1. Ge₂SiO₆ (space group No. 15): DFT (r2SCAN) strongest Raman line 440 cm-1, strongest Raman line percent of area 54, strongest Raman line efficiency 120 ×10⁻⁹ per cm per sr, total Raman efficiency 220 ×10⁻⁹ per cm per sr, mean electronic permittivity 2.49
2. C₁₂H₂₄MgO₂ (space group No. 2), n-type conduction: HSE06 + SOC Seebeck coefficient at 900 K (doping 1e+18 per cm³) -756 μV/K, Seebeck coefficient at 900 K (doping 1e+19 per cm³) -558 μV/K, Seebeck coefficient at 900 K (doping 1e+20 per cm³) -360 μV/K, Seebeck coefficient at 900 K (doping 1e+21 per cm³) -161 μV/K
3. ZnNiP₄O₁₂ (space group No. 15): r2SCAN+U elastic constant (C11) 90.5 GPa, elastic constant (C12) 45.5 GPa, elastic constant (C13) 43.5 GPa, elastic constant (C22) 150 GPa, elastic constant (C23) 69.5 GPa, elastic constant (C33) 118 GPa
4. Rb2MnH6 (space group Fm-3m): hybrid DFT (HSE06) computed least direct gap 4.51 eV
5. a-As₄₂Te₄₀Ge₁₈: r2SCAN+rVV10 (remark: a learned potential made the glass; this method failed its lab check; its conductivities tend to be low) Allen-Feldman thermal conductivity (100 K) 0.125 W/(m K), Allen-Feldman thermal conductivity (150 K) 0.131 W/(m K), Allen-Feldman thermal conductivity (200 K) 0.134 W/(m K), Allen-Feldman thermal conductivity (250 K) 0.135 W/(m K), Allen-Feldman thermal conductivity (400 K) 0.136 W/(m K), Allen-Feldman thermal conductivity (500 K) 0.137 W/(m K)
6. 3R-indium monoselenide, Be replacing Se (Be(Se)) (site 1 of 2), 1/14 substitution: r2SCAN+D3(BJ) (remark: doubtful) largest spin moment on one atom 0.401 μB
7. ZrVO₄ (space group No. 65): r2SCAN+U mean Bader basin volume (Zr) 9.9 Å³, mean Bader basin volume (V) 7.2 Å³, mean Bader basin volume (O) 12.7 Å³
8. NaTl₅Cl₆ (space group No. 12): r2SCAN+rVV10 field gradient Vzz (Na) 0.52 ×10²¹ V/m², field gradient's asymmetry (Na) 0.16, quadrupole coupling size (Na) 1.32 MHz, highest NQR line (Na) 0.662 MHz
9. Fe₂Rh₅Pd (space group No. 139): DFT (r2SCAN) colour CIELAB (L*) 89, colour CIELAB (a*) -1, colour CIELAB (b*) 2, colour CIELAB (C*) 2
10. LiMgP (space group No. 216), at the lattice parameters of LiMgAs: hybrid DFT (HSE06) computed smallest direct gap 2.785 eV
11. Hf₂Ta₂Rh (space group No. 139): DFT (r2SCAN) states at the Fermi level per eV per atom of its element (Hf 5d) 0.77, states at the Fermi level per eV per atom of its element (Ta 5d) 0.99, states at the Fermi level per eV per atom of its element (Rh 4d) 0.43
12. RhInBi (space group No. 216): DFT (r2SCAN) unscreened plasma energy of free electrons 5.55 eV, lowest plasmon 12.52 eV, sunlight absorbed by an opaque piece 39 %, daylight through a 10 nm film 19 %, mean interband ε2 from 800 to 2500 nm 23
13. Mg₂CoF₆ (space group No. 146), 600 K: r2SCAN+U lattice thermal conductivity 3.1 W/(m K), isotopically pure lattice thermal conductivity 3.1 W/(m K), lattice thermal conductivity in 100 nm grains 2.6 W/(m K), lattice thermal diffusivity 0.94 mm²/s, isochoric heat capacity 3.29 MJ/(m³ K), heat capacity weighted anharmonic linewidth percent of frequency 5.1
14. Y6Mg5Zn (space group Cmmm), (010) surface, ending in 2 Mg over 2 Y: DFT (r2SCAN) surface energy 1.0 J/m²
15. Y3PdCu2Al3 (space group P-62m): DFT (r2SCAN) shear modulus 29.1 GPa, Young's modulus 78.9 GPa, Poisson ratio 0.35, density 5.52 g/cm³, hydrostatic bulk modulus 90.1 GPa, universal anisotropy index 4.7
16. PtBi4 (space group I41/a): r2SCAN+rVV10 colour CIELAB (L*) 82, colour CIELAB (a*) 1, colour CIELAB (b*) -1, colour CIELAB (C*) 2
17. Cu₂CoSe₃ (space group No. 59): DFT (r2SCAN) volume 17 Å³ per atom
18. Ga₂SiSe (space group No. 39): r2SCAN-L volume 23 Å³ per atom
19. CaPd₅AlGa (space group No. 107): PET-OMat-S (machine-learned potential) bulk modulus 110 GPa
20. F-43m AlAs(111)A on P21/m Zn3Mo2O9(001): r2SCAN+rVV10 work of separation 1.49 J/m², shortest distance across 1.78 Å, interface dipole 0.772 eV
21. CsTlCoCl4 (space group P21/m): r2SCAN+U+rVV10 hole mass (at 8° from a) 1.0 m_e, hole mass (at 8° from the normal to the ab plane) 2.1 m_e, hole mass (along b) 5.6 m_e
22. Mg₂OS (space group No. 59), n-type conduction: HSE06 + SOC highest power factor over relaxation time (300 K) 5.8 ×10¹⁰ W/(m K² s), highest power factor over relaxation time (600 K) 17 ×10¹⁰ W/(m K² s), highest power factor over relaxation time (900 K) 35 ×10¹⁰ W/(m K² s)
23. Bi₃O₄Cl (space group No. 15), 300 K: DFT (r2SCAN) cubic forces at classical thermal displacements percent of harmonic 16, four phonon percent of heat carrying phonons scattering 11, tunnelling percent of conductivity 23
24. Sr₄Fe₃InO₁₂ (space group No. 229): r2SCAN+U wavelength (dip in reflectance) 650 nm, reflectance (dip in reflectance) 16 %
25. BaCdSb₂(1 0 1) surface (space group No. 139), Sb termination above Sb and Cd: r2SCAN+rVV10 work function 4.4 eV
26. amorphous Si63Al16B14Zr7 oxide: r2SCAN+rVV10 (remark: a learned potential made the glass) mean Born charge (Al) 2.66 e, mean Born charge (B) 2.18 e, mean Born charge (O) -1.64 e, mean Born charge (Si) 3.23 e, mean Born charge (Zr) 4.04 e
27. CuScZrSe4 (space group Imma), electrons: r2SCAN + SOC (remark: The undoped crystal's own electrons and holes change the coefficient by 10 μV/K or more up to 10¹⁹ per cm³ at 300 K, up to 10²⁰ at 600 K and up to 10²⁰ at 900 K, and the second set's often at heavier doping and lower temperature too. Those values, of which some even have their sign reversed, hang on the overlap, and on giving electrons and holes the same relaxation time. r2SCAN can close a real gap. HSE06 gives these bands a gap of 0.31 eV) Seebeck coefficient at 600 K (doping 1e+18 per cm³) -4 μV/K, Seebeck coefficient at 600 K (doping 1e+19 per cm³) -23 μV/K, Seebeck coefficient at 600 K (doping 1e+20 per cm³) -96 μV/K, Seebeck coefficient at 600 K (doping 1e+21 per cm³) -72 μV/K
28. Mg₅Ag₄Sn (space group No. 123): DFT (r2SCAN) states at the Fermi level 0.27 per eV per atom
29. La₄BiSb₂N₂ (space group No. 12): r2SCAN+rVV10 plasma frequency 2.24 eV, rms Fermi velocity 5.45 ×10⁵ m/s, resistivity times mean free path 55.4 ×10⁻¹⁶ Ω m², lowest plasma frequency 0.31 eV, highest plasma frequency 3.76 eV, resistivity times mean free path along best axis 19.9 ×10⁻¹⁶ Ω m²
30. Fm3̄m NaI (110)/C2/m BaBiO₃ (111) heterointerface: r2SCAN+rVV10 with HSE06 band edges valence offset (film less substrate) -1.42 eV, conduction offset (film less substrate) 2.46 eV
31. K₂Cd₂SSe₂ (space group No. 12): DFT (PBEsol) (remark: doubtful) hole mass (harmonic mean over directions) 0.587 m_e
32. HfTiAuCu (space group P4mm): DFT (PBEsol) (remark: doubtful: it relaxed to a cell whose proportions differ from the given one's by over 8%) density of states within about 0.4 eV of the Fermi level 0.553 states/eV per atom